Q: What does GGA-PBEsol give for Ba4S3O (Pm-3m) (remark: doubtful: the cell and its end members may not have kept one structure)?
A: The enthalpy of mixing ΔH_mix from the Fm-3m end members BaS and BaO is 139.0 meV per atom.